DFT results

compound, symmetry, case, functional, remark, result
V₃BN, Cmcm, -, r²SCAN, -, enthalpy of formation -1.00 eV/atom
AlCdCuS₃, Cm, -, r2SCAN + spin-orbit coupling, "The undoped crystal's own electrons and holes change the coefficient by 10 μV/K or more up to 10¹⁸ per cm³ at 900 K, and the second set's often at heavier doping and lower temperature too. Those values hang on the gap, and on giving electrons and holes the same relaxation time. r2SCAN usually makes a gap too narrow. HSE06 gives these bands a gap of 1.93 eV", relaxation-time-normalized electrical conductivity of the undoped crystal at 600 K 0.00022 ×10¹⁸ per Ω m s; relaxation-time-normalized electrical conductivity of the undoped crystal at 900 K 0.012 ×10¹⁸ per Ω m s
AlHgTlF₆, Imma, -, r²SCAN, -, electron effective mass along [010] 0.83 m_0; effective electron mass in the a direction 2.3 m_0; effective mass of electrons along the crystallographic c axis 6.2 m_0
SnFeAg₂Se₄(110) surface, Pmn2₁, "terminated by Sn over Se, from the bulk band edges", HSE, -, CBM depth below vacuum 5.05 eV